DFT results

| Compound | Space group | Method | DMFT plasma frequency from the optical conductivity below 0.5 eV [eV] |
|---|---|---|---|
| tetragonal Fe3CoAl4 | P4/mmm, tetragonal | r²SCAN+DMFT at 600 K with a fixed double counting, paramagnetic, from the conductivity under 0.5 eV | 3.97 |